Calculated properties

Compound; Space group; System; Functional; Remark; Surface electron affinity [eV]
Sr2Cu(BO3)2; P21/c; (10-1) surface, ending in O (out of BO) over Sr, B (out of BO) and O, from the bulk band edges; DFT-r2SCAN; -; 3.00
Sr2NdBiO6; P21/c; (11-3) surface, ending in O (out of 3 O) over 2 O (out of 3 O) and O, from the bulk band edges; DFT-r2SCAN; 4f levels left out; 3.43
luzonite-type In3GaAs4; P-43m; (110) surface, ending in As over 2 In, from the bulk band edges; DFT-HSE06; -; 4.59
GaAl2N3; Cc; (010) surface, 4.7 Å film; rev-vdW-DF2; -; 3.90
ordered Hf0.875Zr0.125O2; P-1; (001) slab, top layer 2 O, then 2 Hf, 2 O, 2 O, 2 Hf, 2 O, 2 O and 2 Hf, from the bulk band edges; DFT-r2SCAN; -; 2.42
BaYAgSe3; Cmcm; (110) slab, 8.1 Å thick; DFT-r2SCAN; -; 2.75
cuspidine-type La4Ga2O9; -; (011) slab, top layer 2 O (out of 3 O), then O, O, 2 Ga, 2 La, O (out of 3 O) and O, from the bulk band edges; DFT-HSE06; -; 1.85
perovskite LaLuO3; -; (001) slab, top layer 2 O, then O, from the bulk band edges; DFT-HSE06; -; -0.44